Simulation summary

PbO (100)/AgInS₂ (101) by r²SCAN+rVV10 with HSE06 band edges => valence offset (film less substrate) 0.19 eV, conduction offset (film less substrate) 1.64 eV
Pd₄YP₂ (Cmmm, #65) by r²SCAN => plasma frequency 4.50 eV, rms Fermi velocity 5.83 ×10⁵ m/s, resistivity times mean free path 14.8 ×10⁻¹⁶ Ω m², lowest plasma frequency 4.30 eV, highest plasma frequency 4.60 eV, resistivity times mean free path along best axis 13.5 ×10⁻¹⁶ Ω m²
AlHg₂AgS₄ (I4̄2m, #121), point defect Hg_Al by HSE => transition level above valence band (+1/-1) 0.52 eV, transition level below conduction band (+1/-1) 1.04 eV
Ag₅As (Amm2, #38) by r²SCAN => resistivity times mean free path along worst axis 17.2 ×10⁻¹⁶ Ω m²